DFT results

Task: estimate the r2SCAN meta-GGA result for cubic Rh$_{6}$Al$_{2}$B in #225.
Answer: unit cell volume (36 atoms) 475.3 Å³

Q: What does PBE+D3 give for monoclinic Ba(IO$_{3}$)$_{2}$·H$_{2}$O in #15?
A: The volume of the unit cell (48 atoms) is 721.9 Å³.

Task: estimate the r2SCAN meta-GGA result for tetragonal Ni$_{5}$CuAl$_{4}$ in #123.
Answer: unit cell volume 115.5 Å³ and number of atoms in the cell 10

Task: estimate the DFT-LDA result for trigonal Al$_{6}$SbAs$_{5}$ in #156.
Answer: volume of the unit cell 281.8 Å³ and number of atoms in the cell 12